[r2SCAN+rVV10] lanthanum yttrium telluride (La6YTe8) in No. 225: electrons per atom (filled shells, La 5d) = 2.1, electrons per atom (filled shells, La 4f) = 0.2, band centre from the Fermi level (filled shells, La 4f) = -2.25 eV, electrons per atom (filled shells, Y 4d) = 1.9, electrons per atom (filled shells, Te 5s) = 1.6, band centre from the Fermi level (filled shells, Te 5s) = -12.05 eV
[r2SCAN] ZnAl2Se3S in No. 1: nearest neighbours (Al–S) = 2.27 Å, nearest neighbours (Zn–S) = 2.36 Å, nearest neighbours (Al–Se) = 2.39 Å
[Boltzmann equation in r2SCAN, with O's mass set to 4] pyrochlore La2Sn2O7, temperature: 300, grain: 20, mass of: O, mass: 4.0: mean lattice thermal conductivity in grains of 20 nm at 300 K by the Boltzmann equation in r2SCAN, with one element's mass changed = 3.59 W/(m K)
[r2SCAN+rVV10] strontium calcium aluminum arsenide (Sr2CaAl2As4) in No. 12: volume = 24.9 Å³/atom
[HSEsol] cesium rhodium fluoride (Cs2RhF5) in No. 123: elastic Debye temperature = 219.7 K
[HSE06+D3(BJ)] niobium telluride (Nb3Te2) in No. 139, +2% (001) biaxial strain, out-of-plane dimension fixed: lowest optical phonon at the zone centre (negative if imaginary) = 48.25 cm⁻¹
[r2SCAN+rVV10] Rb3La2CeS6 in C2/m: other spins edge below the valence band top = 2.02 eV, other spins edge above the conduction band bottom = 0.05 eV
[r2SCAN] Co-Ni-Rh compound Co4Ni7Rh in No. 2: magnetisation = 1.20 T, spin polarisation at Fermi level = -64 %
[r2SCAN with HSE06 band edges] Cu6SnWSe8 in F-43m, Al on Sn's site, in the growth that favours it most: formation energy with Fermi level at valence band top (charge 0) = 0.27 eV, formation energy with Fermi level at valence band top (charge -1) = 0.41 eV
[r2SCAN] RbZnBr3 in P21: electronic permittivity by r2SCAN = 2.62
[r2SCAN+rVV10] CaHAsO4·2H2O in Cc: shear modulus = 19.4 GPa, Young's modulus = 51.6 GPa, Poisson ratio = 0.33, density = 2.84 g/cm³, hydrostatic bulk modulus = 50.1 GPa, universal anisotropy index = 1.4; vs observed: density 2.6 g/cm³ (pharmacolite)
[AFQMC] BaAl2S4 in I422: cohesive energy = 4.781 eV/atom